r²SCAN gives gallium antimonate (No. 109) (partner: Al(001), face: (1 0 0)) a W_adh with Al(001) (DFT, r²SCAN) of 1.85 J/m^2, an adhesion-to-cohesion ratio for contact with aluminum (001) at the r²SCAN level of 0.862 and an interfacial energy with Al(001) (r2SCAN) of 0.46 J/m^2.
r²SCAN + SOC gives K2Zn2O3 (No. 14) a spin splitting of the valence band of 0.00 meV, a spin-splitting parameter α of the valence band of 0.00 eV Å, a conduction-band spin splitting Δ_c of 0.00 meV and a conduction-band spin-splitting coefficient α of 0.00 eV Å.